First-principles data

r2SCAN predicts that BaIr₄In₂Ge₄ in I4̄2m has an E_hull of 0.0 meV per atom, an atomisation energy per atom of 5.15 eV/atom, a density ρ of 10.98 g/cm^3 and a formation energy with SOC of -0.507 eV/atom.